Calculated properties

* BaLaS₂F (space group #129): HSE unit cell volume 261.1 Å³, number of atoms in the cell 10
* B2NAs (space group P-6m2): rev-vdW-DF2 unit cell volume (Z = 1) 53.46 Å³, volume per atom 13.36 Å³
* Sn(NH₃)F₂ (space group #8): HSE06+D3 unit cell volume (14 atoms) 181.9 Å³
* alpha-KHF₂ (space group #140): r2SCAN+D3 unit cell volume 208.3 Å³, number of formula units Z 4